Compound & Space group & System & Method & Remark & Result \\
\hline
SrCO$_{3}$ & #160 & +0.75% uniaxial strain along [0001] & PBE0-1/3 & - & theoretical bandgap energy 7.84 eV \\
TiMnFeGe & #216 & - & DFT-r2SCAN & - & net magnetization 1.18 μB per atom \\
Ni$_{3}$GeS$_{2}$ & #194 & - & PET-OMat-S (machine-learned potential) & doubtful: it includes the strain energy of another functional's geometry & formation enthalpy -0.19 eV/atom \\
Mn$_{2}$Fe$_{4}$GeSi & #166 & - & DFT-r2SCAN & - & mean Bader atomic volume of manganese 10.4 Å^3; mean Bader atomic volume of iron 11.3 Å^3; mean Bader atomic volume of germanium 14.3 Å^3; mean Bader atomic volume of silicon 12.9 Å^3 \\
Cs$_{3}$TaO$_{4}$ & #215 & - & PBE0 & - & net magnetization 0.00 μB per atom \\
Cs$_{2}$Ag$_{2}$Br$_{5}$ & #123 & - & r2SCAN+rVV10 & - & cell volume per atom 34.2 Å3/atom \\
CdCON2H4Cl2 & P-1 & holes & HSE06 + SOC & The holes are so heavy that they may hop rather than move in bands, which the calculation assumes & Seebeck coefficient at 600 K and a carrier concentration of 1e+18 cm⁻³ 815 uV/K; Seebeck coefficient at 600 K and a carrier concentration of 1e+19 cm⁻³ 616 uV/K; Seebeck coefficient at 600 K and a carrier concentration of 1e+20 cm⁻³ 418 uV/K; Seebeck coefficient at 600 K and a carrier concentration of 1e+21 cm⁻³ 218 uV/K \\
RhPt$_{6}$Au & #12 & - & r2SCAN + SOC & - & magneto-crystalline anisotropy energy density K$_{MCA}$ 2.24 MJ/m³; magneto-crystalline anisotropy energy E$_{MCA}$ 1.7 meV per magnetic atom; magnetic anisotropy field H$_{K}$ 18 T; hardness parameter κ 5.29; theoretical (BH)_max 20 kJ/m³; total spin magnetisation (μ₀M_spin) 0.32 T \\
AuOF & #148 & - & r2SCAN shifted to the HSE06 gap & - & direct absorption onset at α = 1 μm⁻¹ 3.36 eV; theoretical absorption onset relative to the band gap 0.13 eV; direct absorption onset at α = 10 μm⁻¹ 4.05 eV; linear absorption coefficient (direct transitions, 589 nm) 0.00 per μm; theoretical maximum power conversion efficiency of a 0.5 μm thick solar cell from direct absorption 1.8 % \\
Al4SnSe7 & Pc & Se on Sn's site & r2SCAN+rVV10 with HSE06 band edges & - & emission FWHM at 300 K for electron capture in charge state -1 0.55 eV \\
SrPdGe3 & I4mm & neutral Xe interstitial, 25-atom cell & DFT-r2SCAN & - & mean density of states in a window of roughly ±0.4 eV centred on E$_{F}$ 0.290 states/eV per atom \\
Ti-site Ni at the interface of TiSi$_{2}$(010) (C54 structure) with silicon (001) & - & 1.35×10¹⁴ per cm² & DFT-r2SCAN & another sort of site lies lower; an idealized interface; this method failed its lab check & electron injection barrier at the contact 0.37 eV; Schottky barrier height for holes 0.41 eV \\
Ti2CoIr2CuGa2 & P-4m2 & - & vdW-DF-cx & - & mean density of states in a window of roughly ±0.2 eV centred on E$_{F}$ 0.593 states/eV per atom; spin polarisation of the electronic states near the Fermi level 29.38 %; largest atomic spin magnetic moment 1.024 μB \\
orthorhombic antiperovskite Sr$_{3}$SiO & - & - & DFT-r2SCAN & - & average static dielectric constant 26.0; average polar optical phonon (POP) energy 33 meV; average phonon energy 21 meV \\
Ba$_{4}$In$_{2}$Te$_{2}$S$_{5}$ (001) surface & #127 & a half layer of Te termination above In & r2SCAN+rVV10 & - & shift of the outer Te atoms toward the vacuum, relative to the slab midplane 0.03 Å \\
Er$_{3}$AlC & #221 & holes & r2SCAN + SOC & The undoped crystal's own electrons and holes change the coefficient by 10 μV/K or more up to 10²⁰ per cm³ at 300 K, up to 10²¹ at 600 K and up to 10²¹ at 900 K, and the second set's often at heavier doping and lower temperature too. Those values, of which some even have their sign reversed, hang on the overlap, and on giving electrons and holes the same relaxation time. r2SCAN can close a real gap. In the DFT code and without spin-orbit coupling, HSE06 gives these bands no gap & Seebeck coefficient at 300 K and a carrier concentration of 1e+18 cm⁻³ -34 uV/K; Seebeck coefficient at 300 K and a carrier concentration of 1e+19 cm⁻³ -32 uV/K; Seebeck coefficient at 300 K and a carrier concentration of 1e+20 cm⁻³ -15 uV/K; Seebeck coefficient at 300 K and a carrier concentration of 1e+21 cm⁻³ 49 uV/K \\